Calculations on RuPt2 in Immm with r2SCAN meta-GGA yield a bare intraband plasma frequency ħω_p of 6.89 eV, a minimum unscreened plasma energy over polarizations of 6.53 eV, a plasmonic quality factor −ε1/ε2 at 633 nm of 0.70, a solar absorptance αs (opaque) of 23 %, a VLT (10 nm film) of 10 % and a width of the hyperbolic frequency range of 0.00 eV.
Calculations on Ba2Pd4Zn3Sn in P-4m2 with r2SCAN meta-GGA yield a Ba-5d N(EF) per eV per Ba atom of 0.61, a Pd-4d N(EF) per eV per Pd atom of 0.25, a Zn-3d N(EF) per eV per Zn atom of 0.007, a Sn-5s N(EF) per eV per Sn atom of 0.043 and a Sn-5p N(EF) per eV per Sn atom of 1.00.
With r2SCAN meta-GGA, we obtain for Y3Ni7B2 in R-3m a bare intraband plasma frequency ħω_p of 3.11 eV, a minimum unscreened plasma energy over polarizations of 2.85 eV, a lowest plasmon energy ħω_pl of 10.64 eV, a plasmonic quality factor −ε1/ε2 at 633 nm of 0.13, a solar absorptance αs (opaque) of 41 % and a VLT (10 nm film) of 24 %.
With r2SCAN meta-GGA, we obtain for Co5Ga4Ge in P4/mmm a Co-3d N(EF) per eV per Co atom of 0.47, a Ga-4s N(EF) per eV per Ga atom of 0.020, a Ga-4p N(EF) per eV per Ga atom of 0.11, a Ge-4s N(EF) per eV per Ge atom of 0.093 and a Ge-4p N(EF) per eV per Ge atom of 0.17.
Calculations on Rb2Sn2O3 in R-3m with strained cells' stresses (r2SCAN) yield a longitudinal modulus used as AMSET input of 60 GPa.
Calculations on Y3Pt8Cu in R3m with r2SCAN meta-GGA yield an ωp of 4.04 eV, a Fermi-surface rms average of vF of 4.74 ×10⁵ m/s, a λ × ρ0 of 15.1 ×10⁻¹⁶ Ω m², an ωp,min of 3.99 eV, a maximum Drude plasma frequency of 4.14 eV and a ρλ product along the best axis of 15.0 ×10⁻¹⁶ Ω m².
With r2SCAN with HSE06 band edges, we obtain for the germanium self-interstitial (Ge_i) in potassium hexafluorogermanate in P-3m1 a spectral width of the emission at T = 300 K (h⁺ capture, initial q = 0) of 0.78 eV.
Calculations on Li3Nb4O12 in P1 with HSE06 hybrid DFT yield a largest unsigned sphere-projected magnetic moment among oxygen sites of 0.77 Bohr magnetons.
With r2SCAN+rVV10, we obtain for RbCaIBr2 in P4mm an energy above the ground-state hull of 46 meV/atom, a cohesive energy Ec of 3.53 eV per atom, a theoretical density of 3.48 g/cm³ and a SOC-corrected formation energy of -2.032 eV per atom.
Calculations on cobalt metaborate in C2/c (at T = 600 K) with r2SCAN+U yield a heat-carrier mean free path (median) of 7.7 nm, a thermal-conductivity-weighted median phonon group velocity of 4.2 km/s and a median lifetime of heat-carrying phonons of 2.0 ps.
With r2SCAN meta-GGA, we obtain for CoGe2 in Pnnm a zz component of the Co electric-field-gradient tensor in its principal axis system of -3.82 ×10²¹ V/m², a η of the EFG at Co of 0.25, an absolute value of the nuclear quadrupole coupling constant of cobalt of 38.8 MHz, a highest zero-field quadrupole resonance frequency of the Co nuclei of 8.26 MHz, a zz component of the Ge electric-field-gradient tensor in its principal axis system of -17.2 ×10²¹ V/m² and a η of the EFG at Ge of 0.58.
Calculations on a thallium-site vacancy (V_Tl) in TlSbP2Se6 in P2_1 (under the most favorable growth conditions for the defect) with r2SCAN+rVV10 with HSE06 band edges (remark: further charges may be stable) yield a formation energy with the Fermi level at midgap of 0.05 eV.
With r2SCAN+rVV10 with HSE06 band edges, we obtain for monolayer SnSe2 on Bi(0001) (remark: this method failed a lab check: a barrier's change between two contacts, against spectra) a barrier height ΦBn of 0.104 eV and a barrier height ΦBp of 1.331 eV.
Calculations on a neutral tantalum-site vacancy (V_Ta) in TaNbIn in I4mm (27-atom simulation cell) with r2SCAN meta-GGA yield a DOS near EF (about ±0.4 eV) of 0.752 states/eV per atom.
Calculations on Ti8CO3 in C2/m with r2SCAN meta-GGA yield an interband ε2 averaged over 800–2500 nm of 28.
Calculations on La2Ag2O2SeS in P4mm with r2SCAN meta-GGA yield a max. polar LO freq. of 531 cm-1.
Calculations on a manganese dopant on a magnesium site (Mn_Mg) in ordered Mg0.5Hg0.5Te in I-42d with r2SCAN+rVV10 with HSE06 band edges yield a (0/+) charge transition level above the VBM of 0.04 eV and a (0/+) charge transition level below the CBM of 1.59 eV.
With r2SCAN with spin–orbit coupling, we obtain for C21H14N2O3 in P2_1 an energy separation of the spin-split valence bands of 0.00 meV and a spin-orbit-induced spin splitting in the conduction band of 0.00 meV.
With r2SCAN meta-GGA, we obtain for Ca(BF4)F in C2/c (remark: elastically unstable) an elastic stiffness C11 of 72.9 GPa, an elastic stiffness C12 of 3.7 GPa, an elastic stiffness C13 of 32.3 GPa, an elastic stiffness C22 of 9.3 GPa, an elastic stiffness C23 of 3.3 GPa and an elastic stiffness C33 of 51.5 GPa.
With r2SCAN meta-GGA, we obtain for PtCu3Au2 in Cmmm an elastic stiffness C11 of 239 GPa, an elastic stiffness C12 of 138 GPa, an elastic stiffness C13 of 161 GPa, an elastic stiffness C22 of 239 GPa, an elastic stiffness C23 of 161 GPa and an elastic stiffness C33 of 189 GPa.
With r2SCAN with HSE06 band edges, we obtain for the magnesium self-interstitial (Mg_i) in magnesium metagermanate in Pbca (under the most favorable growth conditions for the defect) a formation energy with the Fermi level at midgap of 1.22 eV.
With r2SCAN meta-GGA, we obtain for PrNb3O9 in P2_1/c an elastic stiffness C44 of 56.9 GPa, an elastic stiffness C55 of 103 GPa, an elastic stiffness C66 of 82.2 GPa, an elastic stiffness C15 of -0.4 GPa, an elastic stiffness C25 of 11.4 GPa and an elastic stiffness C35 of -0.6 GPa.
Calculations on Li3Rh2Zn in Fddd with r2SCAN meta-GGA yield a zz component of the Rh electric-field-gradient tensor in its principal axis system of 4.45 ×10²¹ V/m², a η of the EFG at Rh of 0.67, a zz component of the Zn electric-field-gradient tensor in its principal axis system of -5.05 ×10²¹ V/m², a η of the EFG at Zn of 0.45, an absolute value of the nuclear quadrupole coupling constant of zinc of 14.9 MHz and a highest zero-field quadrupole resonance frequency of the Zn nuclei of 4.31 MHz.
Calculations on V2Al in I4/mmm with PBEsol+DMFT yield a maximum dynamically screened moment of a d shell in the paramagnetic state of 0.286 Bohr magnetons, a largest instantaneous d-shell moment m_inst of 1.913 Bohr magnetons and a quasiparticle mass renormalization of 1.355.
With r2SCAN+rVV10, we obtain for Cs2RbInBiAs in Ima2 a magnetic moment of 0.00 μB per atom.
Calculations on V2CrPd in P4/mmm with r2SCAN meta-GGA yield a saturation magnetic polarisation Js of 0.40 T and a spin polarization at the Fermi level of 72 %.
With r2SCAN meta-GGA, we obtain for La2Ti2O5S2 in I4/mmm an enthalpy of formation of -3.19 eV per atom.
With r2SCAN with spin–orbit coupling, we obtain for conduction-band electrons in HfZnPN in R-3m (remark: The undoped crystal's own electrons and holes change the coefficient by 10 μV/K or more up to 10¹⁹ per cm³ at 600 K and up to 10²⁰ at 900 K, and the second set's often at heavier doping and lower temperature too. Those values, of which some even have their sign reversed, hang on the gap, and on giving electrons and holes the same relaxation time. r2SCAN usually makes a gap too narrow. HSE06 gives these bands a gap of 0.78 eV) a thermopower at 600 K for a doping level of 1e+18 cm⁻³ of 18 μV K⁻¹, a thermopower at 600 K for a doping level of 1e+19 cm⁻³ of -342 μV K⁻¹, a thermopower at 600 K for a doping level of 1e+20 cm⁻³ of -255 μV K⁻¹ and a thermopower at 600 K for a doping level of 1e+21 cm⁻³ of -75 μV K⁻¹.
With r2SCAN shifted to the HSE06 gap, we obtain for TlFeTiS3 in P-1 a refractive index at 589 nm at 24° to the c axis of 3.08, a 589 nm refractive index along an indicatrix axis inclined at 13° to b of 3.25 and a refractive index for 589 nm light polarised at an angle of 17° to the a-axis of 3.46.
Calculations on a sodium-on-titanium antisite (Na_Ti) in CsNaTiO3 in Cmcm (under the most favorable growth conditions for the defect) with r2SCAN with HSE06 band edges (remark: further charges may be stable) yield a formation energy with the Fermi level at midgap of 1.99 eV.
Calculations on Ti substituting for Ge in Fe2CoGe in F-43m (1 in 8) with GGA-PBEsol yield a DOS near EF (about ±0.4 eV) of 0.633 states/eV per atom, a spin polarization around the Fermi energy of 0.08 % and a largest local magnetic moment (spin contribution) of 2.753 Bohr magnetons.
With r2SCAN+U, we obtain for Li4PbCoO6 in C2 an electron effective mass along the b axis of 2.5 m_0, an electron m* (∥ a) of 3.7 m_0 and an effective electron mass along c* of 44 m_0.